Calculated properties

Compound	Space group	Functional	Result
CuIn	R-3m	r2SCAN	unit-cell volume (hexagonal axes) 106.7 Å³; number of atoms in the cell 6; volume per atom 17.78 Å³
U6Be2Al	P6/mmm	r2SCAN	unit cell volume (9 atoms) 149.0 Å³